Computed values

Calculations on Au₂Cu₆Mn (C2/m, no. 12) with r2SCAN meta-GGA yield a net moment of 0.00 μB/atom.

Calculations on SnCF8 (Pc) with r2SCAN meta-GGA yield a net moment of 0.00 μB/atom.